DFT results

Formula, Symmetry, Functional, Result
TaFe4As2, P42/mnm, DFT-r2SCAN, unit cell volume 186.3 Å³; number of formula units Z 2
trigonal MgYRh2Ga2, #164, DFT-PBEsol, volume of the unit cell (6 atoms) 103.1 Å³
orthorhombic SrCd2O3, #71, DFT-r2SCAN, volume of the unit cell 181.1 Å³; number of atoms in the cell 12; volume per atom 15.09 Å³
monoclinic BiSb5Te9, #8, SevenNet-l3i5+D3(BJ) (machine-learned potential), volume of the unit cell (30 atoms) 952.7 Å³; volume per atom 31.76 Å³
MnRuIr4, P2/m, DFT-PBEsol, unit cell volume (Z = 1) 81.15 Å³
monoclinic C8H18As2O4, #12, r2SCAN+rVV10, unit cell volume (64 atoms) 661.8 Å³
orthorhombic Mn3CoNi4, #65, DFT-PBE, cell volume V (16 atoms) 191.0 Å³; volume per atom 11.94 Å³
rock salt CsH, -, r2SCAN+D4, unit-cell volume 250.4 Å³; number of atoms in the cell 8
tetragonal Hf3Ti2Co2Pd13, #123, DFT-PBEsol, unit cell volume 293.2 Å³; number of atoms in the cell 20; volume per atom 14.66 Å³
orthorhombic CuSeO4, #63, SevenNet-0 (machine-learned potential), unit cell volume 303.7 Å³; number of formula units Z 4; volume per atom 12.65 Å³
Li2RaGeSe4, I-42m, DFT-r2SCAN, cell volume (Z = 2) 429.6 Å³
rhombohedral Zn7S4Se3, #160, DFT-PBEsol, "volume of the conventional unit cell (hexagonal axes, 42 atoms) 863.9 Å³"